Calculated properties

We ran r2SCAN on Ru-99 Mossbauer data on Nb3Ru5 (space group No. 65) and found that its average isomer shift relative to Ru metal is -0.01 mm/s. We ran r2SCAN on the 99Ru Mössbauer spectrum of CaLaRu2Si4 (space group Pm) and found that its average isomer shift relative to Ru metal is -0.26 mm/s. We ran r2SCAN on Ru-99 Mossbauer data on HfRu5Al4 (space group No. 123) and found that its average isomer shift relative to Ru metal is -0.35 mm/s.